Simulation summary

orthorhombic Mn5P2Se2 [Pccm]
functional: r2SCAN meta-GGA
cell volume V: 382.0 Å³
number of formula units Z: 2

Rb2YScS4 [P2/m]
functional: DFT (PBEsol)
unit-cell volume (Z = 1): 199.8 Å³

monoclinic AsNS2F6 [C2/m]
functional: HSE06+D3
unit cell volume (20 atoms): 328.8 Å³
volume per atom: 16.44 Å³

orthorhombic SrCrMn2F8 [Cmmm]
functional: MACE-MPA-0 (machine-learned potential)
remark: not the ground state
unit-cell volume: 370.7 Å³
number of formula units Z: 2
volume per atom: 15.45 Å³